DFT results

Ti2Rh (space group I4/mmm), under uniaxial strain of -1% in the [001] direction by r²SCAN -> mean transverse strain ε_trans 0.290 %
ordered BaAg2In1.5Ga0.5 (space group P-4m2), under uniaxial strain of -1% in the [110] direction by r²SCAN -> mean transverse strain ε_trans 0.419 %
As4Se3 (space group R-3m), +1.5% uniaxial strain along [1-100] by r2SCAN+D3(BJ) -> mean transverse strain ε_trans -0.729 %
TiSn3S7Se (space group R3m), under uniaxial strain of -2% in the [0001] direction by HSE -> mean transverse strain ε_trans 0.446 %
ordered Ge0.75Sn0.25Se0.5Te0.5 (space group P4mm), under uniaxial strain of -1.6% in the [110] direction by HSE -> mean transverse strain ε_trans 0.071 %
Os2PO5 (space group I4_1/amd), under uniaxial strain of -3% in the [001] direction by r²SCAN -> mean transverse strain ε_trans 0.811 %
Hf2SSe2Te (space group P3m1), +0.75% uniaxial strain along [11-20] by r2SCAN+D3(BJ) -> mean transverse strain ε_trans -0.138 %
GdCuSTe (space group R-3m), under uniaxial strain of +1% in the [0001] direction by GGA-PBEsol -> mean transverse strain ε_trans -0.333 %
TiPt2Se4Te2 (space group P-3m1), under uniaxial strain of -1% in the [11-20] direction by r2SCAN+D3(BJ) -> mean transverse strain ε_trans 0.387 %